Calculated properties

HgZn3S4 (P-43m, no. 215); HSE06; computed Eg (direct) 2.349 eV